HSE06 gives Cs₂GeCl₃Br (I4mm) (on the lattice of Cs2SnCl3Br) a theoretical direct band gap of 2.686 eV.